Calculated properties

cubic Si(110)/antiperovskite Sr3BiN(110) heterojunction by r2SCAN+rVV10 with HSE06 band edges -> conduction-band edge of Si above that of Sr3BiN 0.24 eV
monoclinic Ba2ZnO3(010)/rhombohedral GeTe(11-20) heterojunction by r2SCAN+rVV10 with HSE06 band edges -> conduction-band edge of Ba2ZnO3 above that of GeTe 3.55 eV
cubic ScN(100)/SiC(110) (F-43m) heterojunction by r2SCAN+rVV10 with dielectric-dependent hybrid r2SCAN band edges (remark: this method missed its lab check) -> conduction-band edge of ScN above that of SiC -0.92 eV
cubic CdSe(110)/chalcopyrite CuAlTe2(110) heterojunction by r2SCAN+rVV10 with HSE06 band edges (remark: this method missed its lab check) -> conduction-band edge of CdSe above that of CuAlTe2 -1.61 eV